First-principles data

CoTi3Te6 in R-3
functional: DFT (r2SCAN)
net spin moment: 0.1 μB per atom

CuCsFr2F6 in Fm-3m, #225
functional: hybrid DFT (HSE06)
softest optical mode frequency at q = 0 (negative if unstable): 14.83 1/cm

SrP2O6 in P21/c, #14
functional: DFT (r2SCAN)
ΔEf: -2.7 eV atom⁻¹
experimental value: SrP2O6 (phase not stated): formation enthalpy -2.831 eV/atom (derived from vapour pressure data, Knudsen effusion)

Au5Ba8Ge in I-4, #82
functional: DFT (r2SCAN)
EFG tensor eigenvalue Vzz for Ge: 2.95 ×10²¹ V/m²
η of the EFG at Ge: 0.00
magnitude of CQ(Ge): 14.0 MHz
maximum germanium nuclear quadrupole resonance (NQR) frequency: 2.33 MHz

AlAsSe4 in C2/c, #15
functional: r²SCAN+rVV10
aluminum 3p occupation number per atom: 1.6
arsenic 4s occupation number per atom: 1.5
occupied As 4s band center relative to the valence band maximum: -12.09 eV
arsenic 4p occupation number per atom: 2.8
selenium 4p occupation number per atom: 4.4
occupied Se 4p band center relative to the valence band maximum: -2.09 eV

Be2Ge2As3P in C2, #5, vacancy on the As sublattice, Wyckoff position 2a at (0, 0.77, 0), chemical potentials most favourable to the defect
functional: r²SCAN with HSE06 band edges
formation energy at the VBM for charge state +1: 1.60 eV
formation energy at the VBM for charge state 0: 2.08 eV
formation energy at the VBM for charge state -1: 2.89 eV

WLi2Cl6 in R-3, #148
functional: r²SCAN+U+rVV10
net spin moment: 0.0 μB per atom

PrLi2In in Fm-3m
functional: DFT-PBEsol
ΘD (elastic): 283.2 K

NaCdVO4 in Cmcm
functional: DFT (r2SCAN)
NN V–O separation: 1.68 angstrom
NN Cd–O separation: 2.25 angstrom
NN Na–O separation: 2.26 angstrom

alpha-quartz GeO2 in P3121, #152, F–vacancy complex (F_O–V_Ge)
functional: hybrid DFT (HSE06)
remark: F_O–v_Ge(-3) may not be converged; F_O–v_Ge can rearrange into a lower defect
trap level Et − Ev (1-/3-): 4.18 eV
trap depth Ec − Et (1-/3-): 1.29 eV

V2SrO4 in Pmmn, #59
functional: r²SCAN+U
slope of Eg versus pressure: -8.1 meV/GPa
computed band gap volume deformation potential: 1.03 eV
computed volume deformation potential of the minimum direct band gap: 0.99 eV
slope of ln(magnetic moment) vs. ln(volume): 0.27
bulk modulus B: 126 GPa

Pb2CaRa3O6 in P-3m1, #164
functional: r²SCAN shifted to the HSE06 gap
RI at 589 nm (polarization ⊥ c): 2.21
nc(589 nm): 2.20